Q: What does r2SCAN give for SrNiP in P6₃/mmc, no. 194?
A: The unit cell volume (Z = 2) is 119.0 Å³.

Q: What does r2SCANh give for Cu₂GeTeS₂ in Cc, no. 9?
A: The unit cell volume is 499.4 Å³ and the number of formula units Z is 4.

Task: estimate the r2SCAN result for CuAlS₂ in P4₂/m, no. 84.
Answer: unit cell volume (8 atoms) 188.3 Å³

Q: What does r2SCAN+U give for AgNi2RuO6 in R3?
A: The unit cell volume (hexagonal axes) is 319.8 Å³ and the number of formula units Z is 3.

Q: What does r2SCAN give for Hf₃TaC₄ in Cmmm, no. 65?
A: The unit cell volume is 193.3 Å³ and the number of atoms in the cell is 16.

Task: estimate the r2SCAN result for KSi₂ in P-3m1, no. 164.
Answer: unit cell volume 76.20 Å³ and number of formula units Z 1

Task: estimate the PBE+U result for EuB₂Si₂ in I4/mcm, no. 140.
Answer: unit cell volume 351.6 Å³, number of atoms in the cell 20 and volume per atom 17.58 Å³

Task: estimate the PBEsol result for YScGaN₃ in Imm2, no. 44.
Answer: unit cell volume (12 atoms) 141.3 Å³ and volume per atom 11.77 Å³

Task: estimate the SevenNet-l3i5+D3(BJ) (machine-learned potential) result for C₁₀H₄F₂O₂Se in Pnma, no. 62.
Answer: unit cell volume 858.6 Å³ and number of atoms in the cell 76

Q: What does PET-OMat-S+D3(BJ) (machine-learned potential) give for InGaSTe in P-6m2, no. 187?
A: The unit cell volume is 224.2 Å³ and the number of formula units Z is 2.

Q: What does PBEsol give for NaSrPtH6 in F-43m?
A: The unit cell volume is 406.1 Å³ and the number of atoms in the cell is 36.

Q: What does PET-MAD-S 1.6 (machine-learned potential) give for Sc₃PdGa₂ in P4/mmm, no. 123?
A: The unit cell volume (6 atoms) is 110.5 Å³ and the volume per atom is 18.41 Å³.

Task: estimate the HSE06 result for Ca2CrWO6 in P21/c.
Answer: unit cell volume 225.8 Å³ and number of formula units Z 2

Task: estimate the r2SCAN result for BaPbZn₂F₈ in I-4, no. 82.
Answer: unit cell volume 378.0 Å³ and number of formula units Z 2

Task: estimate the r2SCAN result for Mn5Si in C2/m.
Answer: unit cell volume (12 atoms) 164.2 Å³

Q: What does r2SCAN+rVV10 give for Mn2VS3 in Immm?
A: The unit cell volume (12 atoms) is 198.8 Å³.